At the r²SCAN level, δ1-molybdenum mononitride shows a unit-cell volume (Z = 1) of 20.20 Å³ and a volume per atom of 10.10 Å³.

According to r²SCAN+rVV10, IrSiS (space group P21/c) has a unit-cell volume (12 atoms) of 187.3 Å³ and a volume per atom of 15.61 Å³.

At the r²SCAN level, Hf5Se4 (space group I4/m) shows a unit-cell volume of 379.5 Å³, a number of formula units Z of 2 and a volume per atom of 21.08 Å³.

According to r²SCAN+rVV10, AgInGeSe4 (space group I-4) has a unit-cell volume of 382.3 Å³ and a number of formula units Z of 2.

At the HSE06+D3 level, HSbTe2 (space group C2/m) shows a unit-cell volume of 463.4 Å³, a number of atoms in the cell of 16 and a volume per atom of 28.96 Å³.

According to MACE-MPA-0 (machine-learned potential), Ti2NbTa2C5 (space group R3m) has a unit-cell volume (hexagonal axes, Z = 3) of 324.6 Å³.

At the AM05 level, magnesium dititanate (MgTi2O5) (space group Cmc21) shows a unit-cell volume of 366.4 Å³ and a number of atoms in the cell of 32.

According to r²SCAN+SOC, Al2TaC2 (space group Immm) has a unit-cell volume (10 atoms) of 118.5 Å³ and a volume per atom of 11.85 Å³.

At the r²SCAN+SOC level, Nb8Ag (space group I4/mmm) shows a unit-cell volume of 323.8 Å³ and a number of atoms in the cell of 18.

At the revPBE level, AlNi (space group P4/mmm) shows a unit-cell volume (Z = 1) of 24.62 Å³.

At the r²SCAN level, LaScHfIr2 (space group I-4m2) shows a unit-cell volume (10 atoms) of 222.2 Å³ and a volume per atom of 22.22 Å³.

According to r²SCAN, GaIn3N4 (space group C2/m) has a unit-cell volume of 190.2 Å³ and a number of atoms in the cell of 16.